MnFe2Pt (100) surface (space group I4/mmm), t_film = 7.2 Å; HSE06 (remark: not the ground state; doubtful: it includes the strain energy of another functional's geometry); E_surf 1.64 J/m2